Simulation summary

## IrPtGeSi (Pmn21)
GGA-PBEsol results
conventional cell volume (Z = 2): 120.5 Å³

## Sc5ZrP6 (C2/m)
PET-OMat-S (machine-learned potential) results
unit cell volume: 448.5 Å³
number of atoms in the cell: 24
volume per atom: 18.69 Å³

## Zr3Co8Al (R3m)
r²SCAN results
conventional cell volume (hexagonal axes, Z = 3): 485.3 Å³

## Cu16Hg8AuSi7Te24S8 (P1)
r2SCAN+rVV10 results
conventional cell volume: 1620 Å³
number of formula units Z: 1

## PuGe3 (Pm-3m)
HSE results
remark: not the ground state
unit cell volume: 77.48 Å³
number of atoms in the cell: 4
volume per atom: 19.37 Å³

## Sn3ZrS7Te (P3m1)
rVV10 results
volume of the unit cell (Z = 1): 293.4 Å³
volume per atom: 24.45 Å³

## thallium arsenic selenide (R3m)
r²SCAN results
unit cell volume (hexagonal axes): 631.4 Å³
number of atoms in the cell: 21

## Cd3Be3SSe5 (P3m1)
GGA-PBEsol results
volume of the conventional unit cell: 260.5 Å³
number of formula units Z: 1

## V2SiSe5 (P1)
r2SCAN+rVV10 results
unit cell volume: 1866 Å³
number of atoms in the cell: 80
volume per atom: 23.32 Å³

## GeTiO4 (P63)
GGA-PBE results
cell volume: 259.8 Å³
number of atoms in the cell: 12

## MgZn3S2Se2 (R3m)
r2SCAN+D3(BJ) results
unit cell volume (hexagonal axes, 24 atoms): 517.5 Å³

## AgIn3Sb2Te2 (P-4m2)
HSE06+D3 results
cell volume: 263.0 Å³
number of atoms in the cell: 8